DFT results

At the r2SCAN+SOC level, cubic double perovskite NbGdBa2O6 shows a net moment of 6.97 μB/formula unit. At the r2SCAN meta-GGA level, Zr3Al2N [P4132] (remark: the magnetic order is undecided) shows a net moment of 0.55 μB/formula unit. At the r2SCAN meta-GGA level, Fe2CoB2 [P4/mbm] shows a net moment of 6.24 μB/formula unit. According to HSE06 hybrid DFT, SnHfO4 [#13] has a net moment of 0.00 μB/formula unit. At the DFT (PBE) level, CaMnAsBr [Pmm2] (remark: not the ground state) shows a net moment of 4.88 μB/formula unit. According to r2SCAN+U+rVV10, Mg14CuCaO16 [#47] has a net moment of 0.00 μB/formula unit. At the HSEsol level, PbCa3Se4 [#47] shows a net moment of 0.00 μB/formula unit. According to DFT-LDA, GaMn2Si [#65] (remark: another spin order may be lower) has a net moment of 3.65 μB/formula unit. According to r2SCAN+U, FeCsF3 [#15] has a net moment of 1.33 μB/formula unit. At the HSE06 hybrid DFT level, GdB6 [Pm-3m] (remark: other calculations of this phase find no net moment) shows a net moment of 7.07 μB/formula unit. At the r2SCAN meta-GGA level, Pb2BaSb2As2 [#166] shows a net moment of 0.00 μB/formula unit. According to optB86b-vdW, TlCaF5 [P4/mmm] has a net moment of 0.00 μB/formula unit. At the EV93 level, BaCu3O4 [Cmmm] (remark: other calculations of this phase find no net moment) shows a net moment of 0.94 μB/formula unit. According to HSE06 hybrid DFT, Ba3Ti3O12B2 [#189] has a net moment of 0.00 μB/formula unit. At the r2SCAN meta-GGA level, Cu2SCl [P-4m2] shows a net moment of 0.00 μB/formula unit. According to r2SCAN meta-GGA, CrRhPt2 [P4/mmm] has a net moment of 2.38 μB/formula unit. At the DFT (PBEsol) level, CrFe2Co [I-4m2] (remark: doubtful; another spin order may be lower) shows a net moment of 1.27 μB/formula unit. According to r2SCAN meta-GGA, TiHfZn2N4 [#9] has a net moment of 0.00 μB/formula unit. According to r2SCAN meta-GGA, LiAsCr4O8 [#44] has a net moment of 0.00 μB/formula unit. According to DFT-LDA, Ni2Si3 [#194] has a net moment of 0.00 μB/formula unit. At the r2SCAN+rVV10 level, Zn3MgS4 [#215] shows a net moment of 0.00 μB/formula unit. At the r2SCAN+D3(BJ) level, GaCuO2 [#156] shows a net moment of 0.18 μB/formula unit. At the r2SCAN+rVV10 level, RbAgO2 [Pmmm] shows a net moment of 0.00 μB/formula unit. According to DFT (PBEsol), RuNbAs [#216] has a net moment of 0.00 μB/formula unit. According to r2SCAN+rVV10, Mn2HgTe3 [Imm2] (remark: not the ground state) has a net moment of 10.00 μB/formula unit. At the DFT (PBEsol) level, Cs2ReFBr5 [I4mm] (remark: not the ground state) shows a net moment of 3.00 μB/formula unit. At the r2SCAN meta-GGA level, WP4 [#15] shows a net moment of 0.00 μB/formula unit. At the PBEsol+SOC level, CeScSi [I4/mmm] shows a net moment of 0.84 μB/formula unit. At the r2SCAN meta-GGA level, AlB2-type MnB2 shows a net moment of 0.00 μB/formula unit. At the r2SCAN meta-GGA level, Sn3Ni2Ce12 [#139] shows a net moment of 16.7 μB/formula unit. According to r2SCAN+rVV10, V2Se [#129] (remark: the magnetic order is undecided) has a net moment of 0.00 μB/formula unit. At the r2SCAN meta-GGA level, ScMn2O5 [#63] shows a net moment of 0.00 μB/formula unit.